Simulation summary

## YCo2BSi (I4mm)
PBEsol+DMFT results
electronic specific-heat coefficient γ: 6.175 mJ/(mol K²)